Calculated properties

Within PBEsol, Pb<sub>5</sub>HgS<sub>6</sub> [No. 164] is found to have a volume of the conventional unit cell (Z = 1) of 296.5 Å³.
Sn<sub>2</sub>CGe [No. 160] was studied in PET-OMat-S (machine-learned potential), where its volume of the conventional unit cell (hexagonal axes) equals 273.8 Å³ and its number of formula units Z equals 3.
Ru<sub>2</sub>Pd<sub>2</sub>SbAs [No. 115] was studied in r2SCAN+SOC, where its volume of the conventional unit cell equals 103.0 Å³, its number of formula units Z equals 1 and its volume per atom equals 17.17 Å³.
Within WC, LaAgO<sub>3</sub> [No. 221] is found to have a volume of the conventional unit cell of 66.95 Å³ and a number of atoms in the cell of 5.
germanium tetrahydride (GeH<sub>4</sub>) [No. 217] was studied in r2SCAN+D4, where its volume of the conventional unit cell equals 147.3 Å³ and its number of atoms in the cell equals 10.
Within EAM (force field), AgCuAl [No. 164] is found to have a volume of the conventional unit cell (6 atoms) of 93.55 Å³ and a volume per atom of 15.59 Å³.
CoZnO<sub>2</sub> [No. 115] was studied in rigid-ion Morse (force field), where its volume of the conventional unit cell equals 47.32 Å³, its number of formula units Z equals 1 and its volume per atom equals 11.83 Å³.
Within PBEsol, HfPb [No. 63] is found to have a volume of the conventional unit cell (Z = 4) of 190.7 Å³.
Within rVV10, Mg<sub>3</sub>Sb<sub>2</sub>As<sub>4</sub> [No. 215] is found to have a volume of the conventional unit cell (9 atoms) of 264.1 Å³.
Within rVV10, SrCaI<sub>4</sub> [No. 10] is found to have a volume of the conventional unit cell of 254.5 Å³, a number of formula units Z of 1 and a volume per atom of 42.42 Å³.
Within PET-OMat-S (machine-learned potential), MgLa<sub>2</sub>GaN [No. 123] is found to have a volume of the conventional unit cell of 114.5 Å³ and a number of formula units Z of 1.
K<sub>5</sub>PtAgO<sub>2</sub> [No. 123] was studied in revTPSS, where its volume of the conventional unit cell (9 atoms) equals 267.6 Å³.
rhombohedral HfTiCo2Sb2 [R3m, no. 160] was studied in PBEsol, where its volume of the conventional unit cell (hexagonal axes) equals 309.7 Å³ and its number of formula units Z equals 3.
Sr<sub>2</sub>Pd [No. 62] was studied in r2SCAN, where its volume of the conventional unit cell equals 392.5 Å³ and its number of atoms in the cell equals 12.
Mg3Al2O6 [R3m] was studied in MACE-MPA-0 (machine-learned potential), where its volume of the conventional unit cell (hexagonal axes) equals 361.4 Å³, its number of atoms in the cell equals 33 and its volume per atom equals 10.95 Å³.
Within r2SCAN+rVV10, HfTa<sub>3</sub>Ga<sub>4</sub>Sb<sub>4</sub> [No. 107] is found to have a volume of the conventional unit cell of 464.2 Å³ and a number of formula units Z of 2.
MgCd<sub>3</sub>S<sub>4</sub> [No. 215] was studied in r2SCAN, where its volume of the conventional unit cell equals 197.4 Å³, its number of formula units Z equals 1 and its volume per atom equals 24.67 Å³.
La<sub>2</sub>Co<sub>2</sub>Rh<sub>3</sub>B<sub>4</sub> [No. 69] was studied in r2SCAN, where its volume of the conventional unit cell equals 584.3 Å³ and its number of formula units Z equals 4.
Within r2SCAN, Hf<sub>2</sub>B<sub>2</sub>Bi [No. 187] is found to have a volume of the conventional unit cell (5 atoms) of 75.90 Å³.
Within HSE06, Zn<sub>3</sub>W<sub>2</sub>TeO<sub>12</sub> [No. 13] is found to have a volume of the conventional unit cell (36 atoms) of 400.0 Å³.
MgCd<sub>2</sub>HgS<sub>4</sub> [No. 156] was studied in PBEsol+D3, where its volume of the conventional unit cell equals 191.6 Å³ and its number of formula units Z equals 1.
Within SevenNet-0 (machine-learned potential), Cu<sub>2</sub>InBO<sub>4</sub> [No. 82] is found to have a volume of the conventional unit cell of 178.1 Å³ and a number of formula units Z of 2.
spinel iron orthogermanate was studied in B3LYP, where its volume of the conventional unit cell (56 atoms) equals 612.6 Å³.
Within PBE, InNaO [No. 123] is found to have a volume of the conventional unit cell (Z = 1) of 53.24 Å³.
Within PBE, RuZr<sub>2</sub>NbN<sub>4</sub> [No. 65] is found to have a volume of the conventional unit cell of 182.6 Å³ and a number of formula units Z of 2.
bismuth trioxide (Bi<sub>2</sub>O<sub>3</sub>) [No. 114] was studied in HSE06, where its volume of the conventional unit cell equals 354.4 Å³ and its number of formula units Z equals 4.
PbSnSTe [R3m] was studied in LDA, where its volume of the conventional unit cell (hexagonal axes) equals 327.6 Å³, its number of atoms in the cell equals 12 and its volume per atom equals 27.30 Å³.
Within PBE+D3(BJ), SnSeTe [No. 156] is found to have a volume of the conventional unit cell of 81.40 Å³ and a number of formula units Z of 1.
Within PBE, pyrite-type titania is found to have a volume of the conventional unit cell (12 atoms) of 117.4 Å³.
tribarium silicate (Ba<sub>3</sub>SiO<sub>5</sub>) [No. 140] was studied in SevenNet-l3i5 (machine-learned potential), where its volume of the conventional unit cell (36 atoms) equals 624.3 Å³.
rutile-type ruthenium oxide was studied in PBEsol, where its volume of the conventional unit cell (6 atoms) equals 61.67 Å³.
Within PET-OMAD-S (machine-learned potential), LaCN<sub>2</sub>Cl [No. 11] is found to have a volume of the conventional unit cell of 159.8 Å³ and a number of formula units Z of 2.